Computed values

amorphous 72HfO2·28SiO2 / r²SCAN+rVV10 (remark: a learned potential made the glass) / density (d) 7.382 g cm⁻³ / elastic modulus 113.801 GPa / average number of nearest neighbors per cation 5.705 / average bond length 2.012 Å / formation energy per atom (E_form) -3.489 eV per atom
ordered In0.4Al0.6As0.6P0.4 [R3m] / PET-OMat-S (machine-learned potential) / lowest zone-centre optic mode frequency (negative when imaginary) 41.41 1/cm